First-principles data

Task: estimate the r2SCAN meta-GGA result for tetragonal SrCa2Cu (P4/mmm, #123).
Answer: E_coh 2.43 eV/atom and calculated density 2.80 g cm⁻³

Q: What does r2SCAN+rVV10 give for Nb3SI3Br4 (P3m1)?
A: The E_coh is 4.07 eV/atom, the calculated density is 5.47 g cm⁻³ and the DFT+SOC formation energy is -1.000 eV/atom.

Q: What does r2SCAN+rVV10 give for monoclinic Na2Sc2UTe6 (C2/m, #12)?
A: The E_coh is 4.15 eV/atom and the calculated density is 5.44 g cm⁻³.

Task: estimate the r2SCAN+rVV10 result for orthorhombic SrAuNpTe3 (Cmcm, #63).
Answer: E_coh 4.29 eV/atom and calculated density 8.05 g cm⁻³

Q: What does r2SCAN+rVV10 give for tetragonal LaBiSe (P4/nmm, #129)?
A: The E_coh is 4.84 eV/atom, the calculated density is 8.07 g cm⁻³ and the DFT+SOC formation energy is -1.670 eV/atom.

Q: What does r2SCAN meta-GGA give for monoclinic Ba3Sr4 (C2/m, #12)?
A: The E_coh is 1.87 eV/atom and the calculated density is 2.96 g cm⁻³.

Task: estimate the r2SCAN meta-GGA result for orthorhombic CeRuH4 (Cmcm, #63).
Answer: E_coh 3.77 eV/atom and calculated density 6.79 g cm⁻³

Task: estimate the r2SCAN meta-GGA result for tetragonal La14ScSn (P4/mmm, #123).
Answer: E_coh 4.00 eV/atom, calculated density 6.26 g cm⁻³ and DFT+SOC formation energy -0.107 eV/atom

Task: estimate the AFQMC result for monoclinic Ge2N2O (Cc, #9).
Answer: E_coh 4.754 eV/atom

Q: What does r2SCAN meta-GGA give for monoclinic Na2CaNpO4 (P2/m, #10)?
A: The E_coh is 5.29 eV/atom, the calculated density is 5.68 g cm⁻³ and the DFT+SOC formation energy is -2.796 eV/atom.

Task: estimate the r2SCAN meta-GGA result for monoclinic Y5Ru2O12 (C2/m, #12).
Answer: E_coh 6.52 eV/atom and calculated density 5.65 g cm⁻³

Task: estimate the r2SCAN+rVV10 result for monoclinic Ba6Pd2I3Br (C2/m, #12).
Answer: E_coh 3.66 eV/atom, calculated density 5.16 g cm⁻³ and DFT+SOC formation energy -1.316 eV/atom

Q: What does r2SCAN+rVV10 give for monoclinic Tl3CeNp2S6 (C2/m, #12)?
A: The E_coh is 4.86 eV/atom, the calculated density is 7.16 g cm⁻³ and the DFT+SOC formation energy is -1.485 eV/atom.

Q: What does r2SCAN+rVV10 give for monoclinic KNaPuSe3 (P21/m, #11)?
A: The E_coh is 3.83 eV/atom, the calculated density is 5.35 g cm⁻³ and the DFT+SOC formation energy is -1.535 eV/atom.